Computed values

## YWB4 [Pbam, no. 55], point defect V_W, at the chemical potential limit most favorable to the defect
r2SCAN with HSE06 band edges results
remark: further charges may be stable
defect formation energy of the -1 charge state for EF at the valence band edge: 3.75 eV
defect formation energy of the -2 charge state for EF at the valence band edge: 3.85 eV
defect formation energy of the -3 charge state for EF at the valence band edge: 4.64 eV
defect formation energy of the -4 charge state for EF at the valence band edge: 5.67 eV

## PrErH2Cl4 [P-6m2], Mg on Pr's site, in equilibrium with the phases into which the crystal would decompose
r2SCAN+rVV10 with HSE06 band edges results
remark: further charges may be stable
defect formation energy of the +1 charge state for EF at the valence band edge: 1.09 eV
defect formation energy of the -1 charge state for EF at the valence band edge: 5.02 eV

## Ga2GeO5 [Pnnm, no. 58], point defect V_O, 4g position, fractional coordinates 0.07, 0.14, 0, growth environment where the defect forms most readily
r2SCAN with HSE06 band edges results
remark: further charges may be stable; The perfect crystal gains by a distortion that a defect or a carrier set off in another calculation, so it is probably unstable at 0 K, and these numbers are for the undistorted form
defect formation energy of the +2 charge state for EF at the valence band edge: -4.11 eV
defect formation energy of the +1 charge state for EF at the valence band edge: -0.76 eV
defect formation energy of the 0 charge state for EF at the valence band edge: 2.40 eV

## Bi2SiO5 [Cmc21], Si vacancy, in the growth that favours it most
r2SCAN with HSE06 band edges results
defect formation energy of the +4 charge state for EF at the valence band edge: 1.24 eV
defect formation energy of the +3 charge state for EF at the valence band edge: 1.51 eV
defect formation energy of the 0 charge state for EF at the valence band edge: 3.74 eV
defect formation energy of the -1 charge state for EF at the valence band edge: 5.63 eV
defect formation energy of the -3 charge state for EF at the valence band edge: 9.92 eV
defect formation energy of the -4 charge state for EF at the valence band edge: 11.42 eV

## Mg2TiO4 [P4122], interstitial Mg, in the growth that favours it most
r2SCAN with HSE06 band edges results
remark: further charges may be stable
defect formation energy of the +2 charge state for EF at the valence band edge: -6.01 eV
defect formation energy of the +1 charge state for EF at the valence band edge: -2.02 eV

## Ge2S3 [Pnma, no. 62], point defect Cl_S, 4c site at fractional coordinates (0.18, 0.25, -0.0), growth optimized for forming this defect
r2SCAN+rVV10 with HSE06 band edges results
remark: further charges may be stable
defect formation energy of the +1 charge state for EF at the valence band edge: -0.33 eV

## ordered Mg0.5Cd0.5SiAs2 [I-4, no. 82], point defect Li_Cd, at the chemical potential limit most favorable to the defect
r2SCAN with HSE06 band edges results
defect formation energy of the 0 charge state for EF at the valence band edge: 1.06 eV
defect formation energy of the -1 charge state for EF at the valence band edge: 1.09 eV

## Sn2O(CN2) [Pccn], O vacancy, in equilibrium with the phases into which the crystal would decompose
r2SCAN with HSE06 band edges results
remark: further charges may be stable
defect formation energy of the +2 charge state for EF at the valence band edge: 0.47 eV
defect formation energy of the +1 charge state for EF at the valence band edge: 0.87 eV
defect formation energy of the 0 charge state for EF at the valence band edge: 1.45 eV

## Sr3Sc2O6 [I4/mmm, no. 139], point defect Sc_Sr, Wyckoff position 2a at (0, 0, 0), chemical potentials most favourable to the defect
r2SCAN with HSE06 band edges results
remark: further charges may be stable
defect formation energy of the +1 charge state for EF at the valence band edge: -2.57 eV

## Bi3Al5O12 [Ia-3d, no. 230], point defect Bi_i, at the chemical potential limit most favorable to the defect
r2SCAN with HSE06 band edges results
defect formation energy of the +3 charge state for EF at the valence band edge: 0.34 eV
defect formation energy of the +2 charge state for EF at the valence band edge: 3.62 eV
defect formation energy of the +1 charge state for EF at the valence band edge: 6.05 eV
defect formation energy of the 0 charge state for EF at the valence band edge: 9.15 eV
defect formation energy of the -1 charge state for EF at the valence band edge: 11.85 eV

## α-NaFeO2-type SrHfN2 [R-3m, no. 166], point defect La_Sr, at the chemical potential limit most favorable to the defect
r2SCAN with HSE06 band edges results
remark: Its formation energy is below zero at every Fermi level, so either the crystal takes up this defect in bulk, or a competing phase that would limit it isn't listed
defect formation energy of the +1 charge state for EF at the valence band edge: -1.45 eV
defect formation energy of the 0 charge state for EF at the valence band edge: -0.26 eV

## AgBi2Se3Cl [P2_1/m, no. 11], point defect F_Se, lattice site 2e (0.69, 0.25, 0.59), growth environment where the defect forms most readily
r2SCAN+rVV10 with HSE06 band edges results
defect formation energy of the +1 charge state for EF at the valence band edge: -0.09 eV
defect formation energy of the 0 charge state for EF at the valence band edge: 1.01 eV
defect formation energy of the -1 charge state for EF at the valence band edge: 2.52 eV

## AgCuCdSiS4 [I-4, no. 82], vanadium incorporated on the Cu sublattice, at the chemical potential limit most favorable to the defect
r2SCAN with HSE06 band edges results
defect formation energy of the +2 charge state for EF at the valence band edge: 0.15 eV
defect formation energy of the +1 charge state for EF at the valence band edge: 0.80 eV
defect formation energy of the 0 charge state for EF at the valence band edge: 2.89 eV
defect formation energy of the -1 charge state for EF at the valence band edge: 5.38 eV
defect formation energy of the -2 charge state for EF at the valence band edge: 8.05 eV

## stibioclaudetite (SbAsO3) [P21/c], interstitial Sb, in the growth that favours it most
r2SCAN+rVV10 with HSE06 band edges results
defect formation energy of the +2 charge state for EF at the valence band edge: 0.10 eV
defect formation energy of the -2 charge state for EF at the valence band edge: 11.26 eV

## SrSbS2F [P-1], Te on Sb's site, site 2i at 0.23 0.96 0.37, in the growth that favours it most
r2SCAN+rVV10 with HSE06 band edges results
defect formation energy of the +1 charge state for EF at the valence band edge: -1.01 eV
defect formation energy of the -1 charge state for EF at the valence band edge: 1.69 eV

## paralstonite Ba0.5Ca0.5CO3, point defect F_O, 6g position, fractional coordinates 0.18, 0.65, 0.18, growth environment where the defect forms most readily
r2SCAN with HSE06 band edges results
defect formation energy of the 0 charge state for EF at the valence band edge: 2.51 eV
defect formation energy of the -1 charge state for EF at the valence band edge: 5.33 eV

## YVO4 [I41/amd], V vacancy, in the growth that favours it most
r2SCAN with HSE06 band edges results
remark: further charges may be stable
defect formation energy of the -3 charge state for EF at the valence band edge: 16.75 eV
defect formation energy of the -4 charge state for EF at the valence band edge: 20.95 eV
defect formation energy of the -5 charge state for EF at the valence band edge: 24.84 eV

## Mg2AsN3 [Cmc2_1, no. 36], point defect N_As, in equilibrium with the host's decomposition products
r2SCAN with HSE06 band edges results
defect formation energy of the -3 charge state for EF at the valence band edge: 16.29 eV
defect formation energy of the -4 charge state for EF at the valence band edge: 21.04 eV

## ordered Mg0.5Hg0.25Zn0.25S [I-42m, no. 121], point defect Mg_Zn, at the chemical potential limit most favorable to the defect
r2SCAN with HSE06 band edges results
remark: further charges may be stable
defect formation energy of the +2 charge state for EF at the valence band edge: -0.16 eV
defect formation energy of the 0 charge state for EF at the valence band edge: 0.02 eV

## RbZn2(HPO4)(PO4) [P-1, no. 2], point defect O_i, at the chemical potential limit most favorable to the defect
r2SCAN with HSE06 band edges results
defect formation energy of the +1 charge state for EF at the valence band edge: 1.77 eV
defect formation energy of the 0 charge state for EF at the valence band edge: 2.95 eV
defect formation energy of the -1 charge state for EF at the valence band edge: 5.42 eV
defect formation energy of the -2 charge state for EF at the valence band edge: 9.52 eV

## AgSnO(PO4) [C2/c], Sb on Sn's site, in equilibrium with the phases into which the crystal would decompose
r2SCAN with HSE06 band edges results
defect formation energy of the +1 charge state for EF at the valence band edge: -1.10 eV
defect formation energy of the -1 charge state for EF at the valence band edge: 3.71 eV

## Bi2Si3O9 [P63/m], interstitial Si, in the growth that favours it most
r2SCAN with HSE06 band edges results
defect formation energy of the -3 charge state for EF at the valence band edge: 22.19 eV

## Al2SiTe [I-42d], Ti on Al's site, in the growth that favours it most
r2SCAN+rVV10 with HSE06 band edges results
defect formation energy of the +1 charge state for EF at the valence band edge: 2.12 eV
defect formation energy of the 0 charge state for EF at the valence band edge: 2.75 eV
defect formation energy of the -1 charge state for EF at the valence band edge: 4.02 eV

## Ag3BiCd2O6 [C2/m], Bi on Cd's site, in equilibrium with the phases into which the crystal would decompose
r2SCAN with HSE06 band edges results
remark: further charges may be stable; Its formation energy is below zero at every Fermi level, so either the crystal takes up this defect in bulk, or a competing phase that would limit it isn't listed
defect formation energy of the +1 charge state for EF at the valence band edge: -0.87 eV

## Zn3BeS4 [I-42m], Li on Be's site, in the growth that favours it most
r2SCAN with HSE06 band edges results
defect formation energy of the +1 charge state for EF at the valence band edge: 1.27 eV
defect formation energy of the 0 charge state for EF at the valence band edge: 1.35 eV
defect formation energy of the -1 charge state for EF at the valence band edge: 1.76 eV

## Cu2GeS3 [Imm2, no. 44], point defect F_S, 2b site (0, 0.5, 0.26), under growth conditions most favorable to the defect
r2SCAN with HSE06 band edges results
defect formation energy of the -1 charge state for EF at the valence band edge: 1.62 eV

## CuAl3As2Se2 [P-4m2, no. 115], point defect H_i, at the chemical potential limit most favorable to the defect
r2SCAN with HSE06 band edges results
defect formation energy of the +1 charge state for EF at the valence band edge: 1.07 eV
defect formation energy of the -1 charge state for EF at the valence band edge: 2.82 eV

## BaSb2F12 [P-1, no. 2], point defect O_F, 2i, frac. coords. 0.13 0.46 0.85, growth conditions minimizing the defect's E_form
r2SCAN+rVV10 with HSE06 band edges results
remark: further charges may be stable
defect formation energy of the +3 charge state for EF at the valence band edge: -1.83 eV
defect formation energy of the +2 charge state for EF at the valence band edge: -0.79 eV
defect formation energy of the +1 charge state for EF at the valence band edge: 0.49 eV
defect formation energy of the 0 charge state for EF at the valence band edge: 1.99 eV
defect formation energy of the -1 charge state for EF at the valence band edge: 6.25 eV

## CaPdP2O7 [Imma], Ca vacancy, in the growth that favours it most
r2SCAN with HSE06 band edges results
remark: further charges may be stable
defect formation energy of the -2 charge state for EF at the valence band edge: 3.23 eV

## inverse spinel Mg2SnO4 [Imma, no. 74], point defect Mg_i, at the chemical potential limit most favorable to the defect
r2SCAN with HSE06 band edges results
remark: further charges may be stable
defect formation energy of the +2 charge state for EF at the valence band edge: -3.30 eV

## KNa2P3O9 [P-1, no. 2], point defect C_O, 2i, frac. coords. 0.15 0.87 0.35, growth conditions minimizing the defect's E_form
r2SCAN with HSE06 band edges results
defect formation energy of the +2 charge state for EF at the valence band edge: 0.01 eV
defect formation energy of the +1 charge state for EF at the valence band edge: 1.12 eV
defect formation energy of the -1 charge state for EF at the valence band edge: 7.36 eV
defect formation energy of the -2 charge state for EF at the valence band edge: 12.70 eV

## GaSe [P-6m2, no. 187], point defect Sb_Se, Wyckoff 2i, x = 2/3, y = 1/3, z = 0.15, growth conditions giving the defect its lowest formation energy
r2SCAN+rVV10 with HSE06 band edges results
defect formation energy of the +1 charge state for EF at the valence band edge: 1.91 eV
defect formation energy of the 0 charge state for EF at the valence band edge: 1.32 eV
defect formation energy of the -1 charge state for EF at the valence band edge: 1.54 eV